DFT results

When the (010) surface of NaMnF4 (P21/c) (ending in F over F, from the bulk band edges) is calculated with HSE06, the surface electron affinity is 4.42 eV. When the (01-1) surface of Rb4CuSi2O7 (P-1) (ending in O over Rb, from the bulk band edges) is calculated with HSE06, the surface electron affinity is 1.18 eV.